Simulation summary

## orthorhombic Tl3Ni2F7 [Cmmm]
r2SCAN+U+rVV10 (on a learned potential's structures, which DFT didn't relax again where its forces were small, with any size correction from that potential's own relaxations) results
activation energy for fluorine migration by the vacancy mechanism along the most favourable path: 0.76 eV